First-principles data

Q: What does PBE give for Zr₂Mo₃C₃Sn₂ (P3m1, no. 156)?
A: The cell volume V (10 atoms) is 181.5 Å³.

Task: estimate the SevenNet-0 (machine-learned potential) result for CuInC₄N₄ (P4̄3m, no. 215).
Answer: cell volume V (Z = 1) 228.5 Å³

Task: estimate the r2SCAN+rVV10 result for Ge₂SbAs₃ (Pbam, no. 55).
Answer: cell volume V (24 atoms) 601.4 Å³

Q: What does LAK give for CrCuAl (I4mm, no. 107) (remark: not the ground state; doubtful)?
A: The cell volume V (6 atoms) is 76.72 Å³ and the volume per atom is 12.79 Å³.

Q: What does PBE give for CdZnSe2 (P3m1)?
A: The cell volume V is 212.6 Å³ and the number of formula units Z is 2.

Q: What does SCAN give for potassium fluoride (Fm3̄m, no. 225)?
A: The cell volume V (Z = 4) is 147.1 Å³.

Q: What does r²SCAN give for CaBi₄O₉ (P2/c, no. 13)?
A: The cell volume V (Z = 2) is 411.9 Å³.

Task: estimate the r²SCAN result for Fe₂MnSn (Cmcm, no. 63).
Answer: cell volume V 233.3 Å³ and number of atoms in the cell 16

Q: What does r²SCAN give for PuIn₂ (Fd3̄m, no. 227)?
A: The cell volume V is 616.0 Å³, the number of formula units Z is 8 and the volume per atom is 25.67 Å³.

Task: estimate the SevenNet-0 (machine-learned potential) result for Y₆Zn₄AlGa (C2/m, no. 12).
Answer: cell volume V 554.7 Å³ and number of atoms in the cell 24

Q: What does EAM (force field) give for Pd₃Au₂Mg (Cmmm, no. 65) (remark: doubtful: it relaxed to a cell whose proportions differ from the given one's by over 8%)?
A: The cell volume V is 394.4 Å³ and the number of formula units Z is 4.

Q: What does SevenNet-l3i5 (machine-learned potential) give for GaVCGe (R3m, no. 160)?
A: The cell volume V (hexagonal axes, 12 atoms) is 180.7 Å³ and the volume per atom is 15.06 Å³.

Task: estimate the PBEsol result for AuIn (P2₁/m, no. 11) (remark: doubtful: it relaxed to a cell whose proportions differ from the given one's by over 8%).
Answer: cell volume V 165.9 Å³ and number of atoms in the cell 8

Q: What does r2SCAN+rVV10 give for SrLaI₄ (C2/c, no. 15)?
A: The cell volume V (Z = 4) is 931.4 Å³ and the volume per atom is 38.81 Å³.

Q: What does r²SCAN give for Ti₃Pd₃GeSi₂ (Imm2, no. 44)?
A: The cell volume V (18 atoms) is 303.6 Å³.

Q: What does PBE+U give for GeCr₄O₇ (P6₃, no. 173)?
A: The cell volume V is 275.8 Å³, the number of formula units Z is 2 and the volume per atom is 11.49 Å³.

Q: What does PBE give for Pb₃ZnSeTe₃ (R3m, no. 160)?
A: The cell volume V (hexagonal axes) is 966.4 Å³ and the number of atoms in the cell is 24.

Q: What does PBE give for C40 moly disilicide?
A: The cell volume V is 121.9 Å³, the number of atoms in the cell is 9 and the volume per atom is 13.54 Å³.

Task: estimate the r2SCAN+U+rVV10 result for Cs₃VBr₇ (P4/mbm, no. 127).
Answer: cell volume V (22 atoms) 798.8 Å³

Task: estimate the r²SCAN result for Sb₃Ga₂P₂As₃ (Cm, no. 8) (remark: doubtful: it relaxed to a cell whose proportions differ from the given one's by over 8%).
Answer: cell volume V 568.3 Å³, number of formula units Z 2 and volume per atom 28.42 Å³

Q: What does PBE give for Li3NbTe2S2 (Cmm2)?
A: The cell volume V (Z = 2) is 512.2 Å³ and the volume per atom is 32.01 Å³.

Task: estimate the EAM (force field) result for CuPdAu7 (P312).
Answer: cell volume V (9 atoms) 145.8 Å³

Q: What does r²SCAN give for MnCo2CuInSi (P4mm)?
A: The cell volume V (Z = 2) is 153.7 Å³ and the volume per atom is 12.81 Å³.

Q: What does r²SCAN give for GeWO₄ (Cc, no. 9)?
A: The cell volume V is 314.6 Å³, the number of formula units Z is 4 and the volume per atom is 13.11 Å³.